Computed values

With r2SCAN, we obtain for Ga4Ti2Tb (I4/mmm) a max. spin moment in a sphere (excl. 4f moments) of 0.77 Bohr magnetons.